DFT results

With DFT-r2SCAN, we obtain for Re2Rh2Ir [R3m] a mass density of 18.08 g/cm^3, an energy of cohesion of 6.76 eV/atom and a total DOS at the Fermi energy of 0.79 per eV per atom.
With DFT-r2SCAN, we obtain for KCd2Zn2P3 [R-3m] a mass density of 4.51 g/cm^3, an E_hull (compound itself excluded from the hull) of -6 meV atom⁻¹ and an energy of cohesion of 2.38 eV/atom.
With DFT-r2SCAN, we obtain for Mg2RhH2 [I4/mmm] a mass density of 4.44 g/cm^3, an energy of cohesion of 3.07 eV/atom and a total DOS at the Fermi energy of 0.23 per eV per atom.
With optB86b-vdW, we obtain for SnP3 [R-3m] a mass density of 4.19 g/cm^3, an E_hull (compound itself excluded from the hull) of -19 meV atom⁻¹ and a total DOS at the Fermi energy of 0.24 per eV per atom. Measurements on it find a density of 4.1 g/cm³ (273 K).
With r²SCAN+rVV10, we obtain for CsNbB2O6 [Pmn21] a mass density of 3.94 g/cm^3, an E_hull (compound itself excluded from the hull) of -12 meV atom⁻¹ and an energy of cohesion of 6.47 eV/atom.
With r²SCAN+U, we obtain for Li2NiMn2TiO8 [C2/m] a mass density of 4.24 g/cm^3.
Calculations on TiVCSe [Pnma] with DFT-PBE yield a mass density of 6.11 g/cm^3, an E_hull (compound itself excluded from the hull) of 72 meV atom⁻¹, an energy of cohesion of 6.11 eV/atom and a total DOS at the Fermi energy of 0.41 per eV per atom.
Calculations on rock-salt ZrP (non-spin-polarized) with DFT-r2SCAN yield a mass density of 5.48 g/cm^3, an energy of cohesion of 6.05 eV/atom and a total DOS at the Fermi energy of 0.45 per eV per atom. Experiment gives ZrP (α, Fm-3m) a density of 5.43 g/cm³ (X-ray).
With r²SCAN+U, we obtain for MgCo3O6 [C2/m] a mass density of 5.04 g/cm^3 and an E_hull (compound itself excluded from the hull) of 68 meV atom⁻¹.
Calculations on ZrSiC2 [P3m1] with DFT-r2SCAN yield a mass density of 4.93 g/cm^3, an E_hull (compound itself excluded from the hull) of 327 meV atom⁻¹ and an energy of cohesion of 6.72 eV/atom.
Calculations on Na2Ca3V2F12 [Cm] with r²SCAN+U yield a mass density of 3.16 g/cm^3 and an E_hull (compound itself excluded from the hull) of 46 meV atom⁻¹.
Calculations on Ba3Ho4O9 [R3] with DFT-HSE06 yield a mass density of 7.55 g/cm^3 and an E_hull (compound itself excluded from the hull) of 1 meV atom⁻¹.
Calculations on Mg2Mo3O8 [R3m] with DFT-r2SCAN yield a mass density of 5.23 g/cm^3 and an energy of cohesion of 5.65 eV/atom.
With DFT-r2SCAN, we obtain for B19 TiPd a mass density of 8.25 g/cm^3, an E_hull (compound itself excluded from the hull) of 5 meV atom⁻¹, an energy of cohesion of 4.94 eV/atom and a total DOS at the Fermi energy of 0.91 per eV per atom.
Calculations on FeVF8 [P21] with r²SCAN+U yield a mass density of 3.07 g/cm^3 and an E_hull (compound itself excluded from the hull) of 7 meV atom⁻¹.
With DFT-r2SCAN, we obtain for SrPr2Sc2O7 [I4/mmm] a mass density of 5.63 g/cm^3 and an E_hull (compound itself excluded from the hull) of 49 meV atom⁻¹.
With DFT-PBEsol, we obtain for RhRu [P3m1] a mass density of 12.60 g/cm^3, an average nearest-neighbor distance of 2.632 Å, a cell parameter a of 2.678 Å, a lattice constant c of 8.657 Å and an avg. NN distance at the Ru site (12 neighbors) of 2.655 Å.
Calculations on Pm2GeBr2 [R-3m] with vdW-DF3-opt2 yield a mass density of 5.75 g/cm^3 and an E_hull (compound itself excluded from the hull) of -50 meV atom⁻¹.
With DFT-r2SCAN, we obtain for KNi2P2 [I4/mmm] a mass density of 3.93 g/cm^3, an E_hull (compound itself excluded from the hull) of 31 meV atom⁻¹, an energy of cohesion of 3.95 eV/atom and a total DOS at the Fermi energy of 0.46 per eV per atom.
With DFT-r2SCAN, we obtain for Cs2Ba3Sn12 [P-31m] a mass density of 4.99 g/cm^3, an E_hull (compound itself excluded from the hull) of 94 meV atom⁻¹, an energy of cohesion of 3.14 eV/atom and a total DOS at the Fermi energy of 0.58 per eV per atom.
With r²SCAN+D3, we obtain for RbAgCl3 [I4/mmm] a mass density of 3.84 g/cm^3, an E_hull (compound itself excluded from the hull) of -30 meV atom⁻¹ and a total DOS at the Fermi energy of 0.21 per eV per atom.
With r²SCAN+U, we obtain for LiLa2FeO6 [R-3] a mass density of 6.43 g/cm^3 and an E_hull (compound itself excluded from the hull) of -28 meV atom⁻¹.
Calculations on Mn3GaAs [P4/nmm] with DFT-r2SCAN yield a mass density of 6.79 g/cm^3, an energy of cohesion of 3.38 eV/atom and a total DOS at the Fermi energy of 0.527 per eV per atom.
Calculations on La2GeHI [R3m] with DFT-PBE yield a mass density of 5.85 g/cm^3, an E_hull (compound itself excluded from the hull) of 38 meV atom⁻¹ and an energy of cohesion of 4.13 eV/atom.
With r²SCAN+U, we obtain for ZnMnO2 [P-4m2] a mass density of 5.06 g/cm^3.
With DFT-PBE, we obtain for Al(HF2)3 [P6322] a mass density of 1.96 g/cm^3, an E_hull (compound itself excluded from the hull) of -7 meV atom⁻¹ and an energy of cohesion of 4.05 eV/atom.
With DFT-PBE, we obtain for Ba2Sr2Cu13 [P6/mmm] a mass density of 5.32 g/cm^3, an energy of cohesion of 3.12 eV/atom and a total DOS at the Fermi energy of 0.48 per eV per atom.
Calculations on LaGa2 [P6/mmm] with DFT-PBE yield a mass density of 6.38 g/cm^3, an E_hull (compound itself excluded from the hull) of -67 meV atom⁻¹, an energy of cohesion of 3.86 eV/atom and a total DOS at the Fermi energy of 0.53 per eV per atom.
Calculations on RbLaTiO4 [P4/nmm] with DFT-r2SCAN yield a mass density of 5.16 g/cm^3, an E_hull (compound itself excluded from the hull) of 36 meV atom⁻¹ and an energy of cohesion of 6.15 eV/atom.
With r²SCAN+rVV10, we obtain for BaMg3Te4 [I-42m] a mass density of 4.45 g/cm^3, an E_hull (compound itself excluded from the hull) of 106 meV atom⁻¹ and an energy of cohesion of 3.41 eV/atom.
Calculations on Tb2O3 [P63/mmc] with DFT-r2SCAN yield a mass density of 8.63 g/cm^3. In experiments on Tb2O3 (Ia-3), the density is 7.87 g/cm³.
Calculations on RbMnOF [Cc] with DFT-r2SCAN yield a mass density of 3.98 g/cm^3 and an energy of cohesion of 4.09 eV/atom.